Calculated properties

r2SCAN meta-GGA run on GdAuAl in Pnma (remark: the magnetic order is undecided) finished: net moment = 7.36 μB per formula unit
r²SCAN+rVV10 run on CsAgBr2 in P4/nmm, no. 129 finished: net moment = 0.00 μB per formula unit
HSEsol run on K2NaSb in F-43m, no. 216 finished: net moment = 0.00 μB per formula unit
r2SCAN meta-GGA run on ScMo3N6 in P6322, no. 182 finished: net moment = 0.00 μB per formula unit
r²SCAN+rVV10 run on CsRhO2 in P63/mmc finished: net moment = 0.00 μB per formula unit
r2SCAN meta-GGA run on Mg2HgSe3 in Cmc21, no. 36 finished: net moment = 0.00 μB per formula unit
GGA-PBEsol run on CeMoO4Cl in Pc, no. 7 finished: net moment = 0.67 μB per formula unit
r²SCAN+rVV10 run on Ta2WMo2O14 in Pmn21, no. 31 finished: net moment = 0.00 μB per formula unit
r²SCAN+U run on K3MoF6 in Fm-3m, no. 225 (remark: the magnetic order is undecided) finished: net moment = 3.0 μB per formula unit
GGA-PBE run on Ba2FeNbO6 in P4/mmm, no. 123 (remark: not the ground state) finished: net moment = 4.09 μB per formula unit
r²SCAN+rVV10 run on SrSnF4 in P4/nmm finished: net moment = 0.00 μB per formula unit
HSE06 hybrid DFT run on CsNaCdS2 in I-4m2, no. 119 finished: net moment = 0.00 μB per formula unit
r2SCAN meta-GGA run on Hf2ZrSb in I-4, no. 82 finished: net moment = 0.00 μB per formula unit
GGA-PBEsol run on Cr2HfVN4 in R3m, no. 160 (remark: another spin order may be lower) finished: net moment = 4.44 μB per formula unit
HSE06 hybrid DFT run on ScVI6 in P-31m (remark: another spin order may be lower) finished: net moment = 2.0 μB per formula unit
DFT-LDA run on ZrTaN2 in P4/mmm, no. 123 finished: net moment = 0.00 μB per formula unit
r2SCAN meta-GGA run on SrPtO3 in Cmcm finished: net moment = 0.00 μB per formula unit
DFT-LDA run on Nb3WCrSiB2 in Fmm2 finished: net moment = 0.00 μB per formula unit
r2SCAN meta-GGA run on MgCo2Ge2 in I4/mmm, no. 139 finished: net moment = 0.00 μB per formula unit
r2SCAN meta-GGA run on Sr2RuNbO6 in P4/mmm finished: net moment = 1.20 μB per formula unit
GGA-PBE run on Sr2FeVO6 in P4/mmm (remark: other calculations of this phase find no net moment) finished: net moment = 3.01 μB per formula unit
DFT-LDA run on K2IrF6 in P-3m1, no. 164 (remark: other calculations of this phase find no net moment) finished: net moment = 1.00 μB per formula unit
r2SCAN meta-GGA run on Li2Ti3O6 in Fddd (remark: the magnetic order is undecided) finished: net moment = 1.8 μB per formula unit
B3LYP run on CrSn15O32 in Fmmm, no. 69 (remark: the magnetic order is undecided) finished: net moment = 2.00 μB per formula unit
HSE06 hybrid DFT run on Ca5Mg4V6O24 in I4122, no. 98 finished: net moment = 0.00 μB per formula unit
r2SCAN meta-GGA run on BaNiH3 in Pm-3m (remark: the magnetic order is undecided) finished: net moment = 0.18 μB per formula unit
HSE06+D3 run on InAl2N3 in Cmc21, no. 36 finished: net moment = 0.00 μB per formula unit
r2SCAN meta-GGA run on CaRh2In in Fm-3m, no. 225 finished: net moment = 0.00 μB per formula unit
r2SCAN meta-GGA run on Ca2Lu2O5 in Cmcm, no. 63 finished: net moment = 0.00 μB per formula unit
PBEsol+U run on Ni2Ge3O8 in C2/m (remark: other calculations of this phase find no net moment) finished: net moment = 4.00 μB per formula unit
r²SCAN+rVV10 run on Zn4TeSe3 in Pmn21, no. 31 finished: net moment = 0.00 μB per formula unit
HSE06 hybrid DFT run on SrRuS3 in Pnma, no. 62 (remark: another spin order may be lower) finished: net moment = 2.0 μB per formula unit